Computed values

With PET-MAD, harmonic, at constant volume, on a structure that the potential relaxed and DFT didn't, we obtain for NiBBi (space group P1̄, no. 2) a harmonic heat capacity at 298 K by a learned potential of 62.1 J/(mol K). With PET-OMat, harmonic, at constant volume, on a structure that the potential relaxed and DFT didn't, we obtain for Y₃MnO₆ (space group Cmc2₁, no. 36) a harmonic heat capacity at 298 K by a learned potential of 205 J/(mol K). With a learned potential, harmonic, at constant volume, without any electrons' part, on a structure that the potential relaxed and DFT didn't, we obtain for Zr23IrN12 (space group Pmm2) a harmonic heat capacity at 298 K by a learned potential of 745 J/(mol K). Calculations on LiBiSe2 (space group Fd-3m) (element: Li) with a learned potential, harmonic, at constant volume, without any electrons' part, on a structure that the potential relaxed and DFT didn't yield a harmonic heat capacity at 298 K by a learned potential of 96.4 J/(mol K). With a learned potential, harmonic, at constant volume, without any electrons' part, on a structure that the potential relaxed and DFT didn't, we obtain for BaRh₂Ge₄S₆ (space group Pbca, no. 61) a harmonic heat capacity at 298 K by a learned potential of 291 J/(mol K). With a learned potential, harmonic, at constant volume, on a structure that the potential relaxed and DFT didn't, we obtain for Nb3Mo3SnGe (space group R3) a harmonic heat capacity at 298 K by a learned potential of 185.6 J/(mol K). With a learned potential, harmonic, at constant volume, without any electrons' part, on a structure that the potential relaxed and DFT didn't, we obtain for Sc₄PdZn₃ (space group P4/mmm, no. 123) a harmonic heat capacity at 298 K by a learned potential of 189.6 J/(mol K). Calculations on ScAlTiO5 (space group P21/c) with PET-MAD, harmonic, at constant volume, on a structure that the potential relaxed and DFT didn't yield a harmonic heat capacity at 298 K by a learned potential of 143.2 J/(mol K). Calculations on AlSnAsO₄ (space group Pmc2₁, no. 26) with PET-MAD, harmonic, at constant volume, on a structure that the potential relaxed and DFT didn't yield a harmonic heat capacity at 298 K by a learned potential of 131.6 J/(mol K). Calculations on GaV₃O₉ (space group C2/m, no. 12) with a learned potential, harmonic, at constant volume, without any electrons' part, on a structure that the potential relaxed and DFT didn't yield a harmonic heat capacity at 298 K by a learned potential of 233 J/(mol K). With PET-OMat, harmonic, at constant volume, on a structure that the potential relaxed and DFT didn't, we obtain for Ru2IrO7 (space group Pnma) a harmonic heat capacity at 298 K by a learned potential of 184 J/(mol K). Calculations on HfSi₂N₄ (space group C2/c, no. 15) with PET-MAD, harmonic, at constant volume, on a structure that the potential relaxed and DFT didn't yield a harmonic heat capacity at 298 K by a learned potential of 105.7 J/(mol K).